DFT results

compound; symmetry; method; remark; direct absorption onset at α = 1 μm⁻¹ [eV]; theoretical absorption onset energy minus bandgap [eV]; direct absorption onset at α = 10 μm⁻¹ [eV]; 589 nm absorption coefficient due to k-conserving transitions [per μm]; limiting efficiency of a 0.5-micrometre-thick solar cell based on the direct absorption spectrum [%]
AgMoO2(AsO4); P212121; r2SCAN shifted to the HSE06 gap; -; 3.46; 0.09; 3.63; 0.00; 1.5
Rb3NaAg2H6; P-3m1; r2SCAN shifted to the HSE06 gap; -; 3.10; 0.26; 3.94; 0.00; 2.9
AmI3O9; #14; r2SCAN shifted to the HSE06 gap; -; 3.38; 0.03; 6.01; 0.00; 1.4
CsMnF4; #85; r2SCAN+U shifted to the HSE06 gap; -; 3.74; 0.08; 3.74; 0.00; 0.4
CaGa2SnO6; R-3; r2SCAN shifted to the HSE06 gap; -; 5.23; 0.25; 5.77; 0.00; 0.0
Sr3VSi2O8; #164; r2SCAN+U shifted to the HSE06 gap; -; 4.59; 1.06; 7.32; 0.00; 0.0
KTl2NbO4; Pmn21; r2SCAN+rVV10 shifted to the HSE06 gap; -; 3.78; 0.83; 3.98; 0.00; 0.5
Er2MoO6; #15; r2SCAN shifted to the HSE06 gap; 4f levels left out; 3.91; 0.62; 4.31; 0.00; 0.4
Be3Fe4Si3O12Se; #3; r2SCAN+U shifted to the HSE06 gap; -; 3.79; 0.10; 4.21; 0.00; 0.3
Sr3MgPtO6; #167; r2SCAN shifted to the HSE06 gap; -; 4.64; 0.15; 4.90; 0.00; 0.0
TlCeCoF6; #163; r2SCAN+U shifted to the HSE06 gap; -; 6.00; 1.88; 7.57; 0.00; 0.0
KSrAsCl6; #149; r2SCAN+rVV10 shifted to the HSE06 gap; -; 4.53; 0.08; 4.59; 0.00; 0.0
Cs3K2TcO6; #12; r2SCAN shifted to the HSE06 gap; -; 3.02; 0.24; 3.14; 0.00; 4.3
La2B8O15; #13; r2SCAN shifted to the HSE06 gap; -; 7.15; 0.03; 7.61; 0.00; 0.0
KZnSF; #186; r2SCAN shifted to the HSE06 gap; -; 3.89; 0.01; 4.34; 0.00; 0.1
AgAlI4; #82; r2SCAN+rVV10 shifted to the HSE06 gap; -; 4.14; 0.03; 4.61; 0.00; 0.0